Computed values

HSE06 + SOC gives β-indium(II) selenide [P6₃/mmc, No. 194] an intrinsic a-axis conductivity per unit relaxation time (σa/τ) at T = 600 K of 2.4e-05 ×10¹⁸ per Ω m s and an intrinsic a-axis conductivity per unit relaxation time (σa/τ) at T = 900 K of 0.0020 ×10¹⁸ per Ω m s.